First-principles data

Within r2SCAN+U, monoclinic NaMnB2O5 (C2/c) (element: Na) is found to have an E_hull after complete Na extraction of 83 meV/atom.